formula & symmetry & case & theory & remark & result \\
\hline
Sr$_{2}$TiRuO$_{6}$ & P4/mmm & - & HSE06 & - & calculated energy gap for one spin direction 1.66 eV \\
Cu$_{3}$MnV$_{4}$O$_{14}$ & P1 & - & r2SCAN+U & - & E above hull 5 meV/atom; D$_{calc}$ 3.77 g cm⁻³ \\
Y2OI3 & C2/m & - & r2SCAN+rVV10 & - & ⟨V$_{Bader}$⟩(Y) 16.0 Å³; ⟨V$_{Bader}$⟩(O) 14.0 Å³; ⟨V$_{Bader}$⟩(I) 48.7 Å³ \\
La$_{3}$TiO$_{6}$ & Cmc2$_{1}$ & - & HSE06 & - & formation enthalpy -3.4 eV atom⁻¹ \\
EuBr$_{2}$ (europium dibromide) & P4/n & - & r2SCAN+rVV10 & - & mean vibrational wavenumber of the Eu sublattice 78 1/cm; mean vibrational wavenumber of the Br sublattice 100 1/cm \\
SrLaNiO4 & Cmcm & - & HSE06 & - & calculated band gap 0.0 eV \\
Hf2Ti2N3 & C2/m & (001) surface, 10.1 Å film & PBEsol & - & surface energy 2.3 J/m2 \\
Zr$_{2}$VAl$_{3}$(11-23) & R-3m & - & PBEsol & - & E$_{vac}$ − E$_{F}$ 4.1 eV \\
MgO in contact with Si (001) & - & - & r2SCAN with hybrid band edges & a learned potential made the glass; this method failed its lab check & hole tunneling barrier 2.97 eV; IPE barrier Φ$_{e}$ 2.59 eV \\
La$_{2}$CoGe$_{2}$ & C2/m & - & r2SCAN & - & Co–Ge nearest-neighbor distance 2.43 angstrom; La–Co nearest-neighbor distance 2.99 angstrom \\
amorphous Ta$_{28.57}$O$_{71.43}$ (at.%) & - & yttrium substituting for tantalum (YTa) & HSE06 & this method missed its lab check; a learned potential made the glass & 1σ site-to-site variation in the vertical trap level above E$_{V}$, charge state change -1 to -2 0.44 eV \\
Sr2Si5N8 & Pmn21 & holes & r2SCAN + SOC & - & thermoelectric power at 600 K and a carrier density of 1e+18 cm⁻³ 716 μV/K; thermoelectric power at 600 K and a carrier density of 1e+19 cm⁻³ 518 μV/K; thermoelectric power at 600 K and a carrier density of 1e+20 cm⁻³ 322 μV/K; thermoelectric power at 600 K and a carrier density of 1e+21 cm⁻³ 140 μV/K \\
C16H8N2 & P-1 & - & EV93 & - & electron band mass 2.74 mₑ \\
Pd2AuBi & Fm-3m & (110) surface, 9.3 Å film & HISS & doubtful: it includes the strain energy of another functional's geometry & surface energy 0.9 J/m2 \\
BaP$_{8}$ & P-1 & selenium substituting for phosphorus (SeP), Wyckoff position 2i (0.1, 0.38, 0.67) & r2SCAN with HSE06 band edges & - & charge-state transition level (+/0) referenced to the VBM 0.87 eV; charge-state transition level (+/0) under the CBM 0.58 eV; charge-state transition level (0/−) referenced to the VBM 0.98 eV; charge-state transition level (0/−) under the CBM 0.46 eV \\
Zr$_{3}$Si$_{2}$ & P4/mbm & - & r2SCAN & - & reflectivity for light of wavelength 450 nm 44 %; reflectivity for light of wavelength 550 nm 49 %; reflectivity for light of wavelength 633 nm 51 %; reflectivity for light of wavelength 650 nm 52 % \\
Sr$_{3}$CoScO$_{6}$ & R-3c & - & r2SCAN+U & - & mean vibrational wavenumber of the Sr sublattice 154 1/cm; mean vibrational wavenumber of the Co sublattice 328 1/cm; mean vibrational wavenumber of the Sc sublattice 310 1/cm; mean vibrational wavenumber of the O sublattice 409 1/cm \\
Bi$_{4}$Ta$_{2}$O$_{11}$ & P-1 & - & r2SCAN & - & rms vibrational amplitude of Bi in the a direction at 298 K 0.089 angstrom; rms displacement u$_{rms}$ of Bi along [010] at T = 298 K 0.089 angstrom; square root of the c-axis mean-square displacement (MSD) of Bi at 298 K 0.086 angstrom; rms vibrational amplitude of Ta in the a direction at 298 K 0.069 angstrom; rms displacement u$_{rms}$ of Ta along [010] at T = 298 K 0.064 angstrom; square root of the c-axis mean-square displacement (MSD) of Ta at 298 K 0.074 angstrom \\
Pd8Al2Sn & C2/m & - & r2SCAN & - & average volume per atom 15 Å^3/atom \\
C$_{13}$H$_{22}$O$_{5}$ & P-1 & - & r2SCAN+rVV10 & - & average net Bader charge per C atom 0.35 e; average net Bader charge per H atom 0.06 e; average net Bader charge per O atom -1.17 e \\
CsGa(SeO4)2 & C2/m & - & r2SCAN & - & density of states effective mass for electrons 0.60 mₑ; effective conduction band density of states (300 K) 1.2e+19 cm⁻³; energy separation to the next conduction band 1.29 eV; hole effective mass m$_{h}$* 4.0 mₑ; m$_{h}$* (DOS) 5.9 mₑ; effective valence band density of states (300 K) 3.6e+20 cm⁻³ \\
orthorhombic SrZrO$_{3}$ (010)/spinel ZnRh$_{2}$O$_{4}$ (100) & - & - & r2SCAN+rVV10 & - & ideal work of separation (W$_{sep}$) 1.96 J/m2; shortest distance across the interface 1.95 angstrom; dipole potential step across the interface -0.209 eV \\
La$_{2}$CoTiS$_{5}$ & Pnma & - & r2SCAN+rVV10 & - & formation enthalpy -1.9 eV atom⁻¹ \\
D019 WCo3 & P63/mmc & +1.6% biaxial strain in the (10-10) plane, other dimensions held & PBEsol+DMFT & - & largest persistent d-electron local moment in the paramagnet 0.231 μ_B; max. instantaneous d moment 1.469 μ_B; quasiparticle mass renormalization 1.533 \\